{"compound": "Fm-3m CaS(100) on Pca21 Bi2MoO6(110)", "method": "r2SCAN+rVV10", "interfacial work of separation [J m⁻²]": 0.666, "shortest film–substrate distance [Å]": 2.28, "interface dipole [eV]": -0.270}
{"compound": "Ta(110)/Sr-terminated SrZrO3(101) interface", "method": "r2SCAN+rVV10", "remark": "this method failed a lab check: a work of adhesion's change between two substrates", "interfacial work of separation [J m⁻²]": 1.43, "Wad (capped at 2γ_metal) [J m⁻²]": 1.43, "angle of contact [degrees]": 120}
{"compound": "monoclinic Co2Al9(101)/hexagonal TaSi2(0001) interface", "method": "r2SCAN+rVV10", "interfacial work of separation [J m⁻²]": 3.45, "shortest film–substrate distance [Å]": 2.14}
{"compound": "R-3c Fe2O3(0001) on F-43m InP(111)B", "method": "r2SCAN+rVV10", "interfacial work of separation [J m⁻²]": 1.67, "shortest film–substrate distance [Å]": 2.08, "interface dipole [eV]": -1.19}